formula; space group; method; result
Bi₂ZnK₄; C222₁; r2SCAN+rVV10; "unit cell volume (Z = 4) 1115 Å³; volume per atom 39.82 Å³"
NbHf₂LuO₈; I4̄m2; HSE06; "unit cell volume 318.6 Å³; number of formula units Z 2"
AlRuNb₄C₂; P6̄m2; PBEsol; unit cell volume (8 atoms) 111.3 Å³
Ta5WMo4; P4/mmm; PBEsol; unit cell volume (10 atoms) 163.6 Å³
ZrHf₅C₂P₂; Amm2; HSE06; "unit cell volume 319.2 Å³; number of formula units Z 2"
Ir₂WV; Imma; r²SCAN; unit cell volume (16 atoms) 229.8 Å³
Au2AgSn4; R-3m; PET-MAD-S 1.6 (machine-learned potential); unit cell volume (hexagonal axes, 21 atoms) 506.4 Å³
manganous sulfide; I4̄m2; LDA; "unit cell volume 74.39 Å³; number of formula units Z 2"
Ga₂MoTiGe₂; F222; r²SCAN; "unit cell volume 370.6 Å³; number of atoms in the cell 24"
Zn₃CoSc₄; P4/mmm; r²SCAN; "unit cell volume 142.2 Å³; number of atoms in the cell 8"
rock-salt caesium fluoride; Fm3̄m; vdW-DF2; "unit cell volume 225.4 Å³; number of formula units Z 4"
PbCuRh₂; Fm3̄m; PBEsol; unit cell volume (16 atoms) 241.8 Å³
GaAlCdSe₂Te₂; C2; OFR2; "unit cell volume 400.7 Å³; number of formula units Z 2"
CBrAs; R3m; r2SCAN+rVV10; unit cell volume (hexagonal axes, Z = 3) 261.7 Å³
TaWSi₂; P6̄m2; PBE; "unit cell volume 62.40 Å³; number of atoms in the cell 4; volume per atom 15.60 Å³"
Hf₂SrBaO₆; Cmmm; PBE; "unit cell volume 290.3 Å³; number of formula units Z 2; volume per atom 14.52 Å³"